Computed values

r2SCAN run on BaSm2FeS5 [I4/mcm, No. 140] finished: energy of formation = -2.0 eV/atom
r2SCAN run on Pd3Au2Zn4 [C2/m, No. 12] finished: energy of formation = -0.4 eV/atom